Calculated properties

Formula	Space group	Theory	Hole mass along the b-axis [m₀]	Hole eff. mass (6° from c) [m₀]	Hole effective mass at 6 degrees from the direction perpendicular to the bc plane [m₀]
Ba2ZnSbP	P21/m	r²SCAN+rVV10	0.11	0.57	2.1